DFT results

When pyrite-type ruthenia is calculated with DFT-LDA, the electronic density of states near the Fermi level (within about 0.4 eV) is 0.492 states/eV per atom.
We ran PET-OMAD-S+D3(BJ) (machine-learned potential) on a 2D form of BiSbTe3 (R3m, No. 160) (1 layer) and found that its cleaving energy is 0.76 J/m^2.